Calculated properties

Hf₂ZrPd₃Zn₆ (Imm2, orthorhombic) by r2SCAN+rVV10 => conventional cell volume (24 atoms) 376.4 Å³
TlCu₃S₂ (P3̄m1, trigonal) by r2SCAN => cell volume V (6 atoms) 138.6 Å³
In₃GaSbP₃ (R3m, rhombohedral) by WC => unit cell volume (hexagonal axes) 625.2 Å³, number of atoms in the cell 24
Lu₂ZnC (P6₃/mmc, hexagonal) by r2SCAN => conventional cell volume (Z = 2) 153.3 Å³, volume per atom 19.17 Å³